First-principles data

With the Bethe-Salpeter equation for an X-ray absorption spectrum (on r2SCAN's bands), we obtain for ScAlO3 perovskite in Pnma (remark: at one of O's 2 sites) a cross-section at the first peak of the O K edge by the Bethe-Salpeter equation of 1.66 Mb.